Calculated properties

La₂MnRh₃Ge₄ [P4̄m2]; DFT-r2SCAN; unit-cell volume: 189.5 Å³; number of atoms in the cell: 10
PrFe2GeC [Cmcm]; DFT-r2SCAN; unit-cell volume: 310.4 Å³; number of formula units Z: 4; volume per atom: 15.52 Å³